Within MACE-MPA-0 (machine-learned potential), intermetallic SrPt2GaAl [I-4m2] is found to have a volume of the unit cell of 203.7 Å³, a number of formula units Z of 2 and a volume per atom of 20.37 Å³.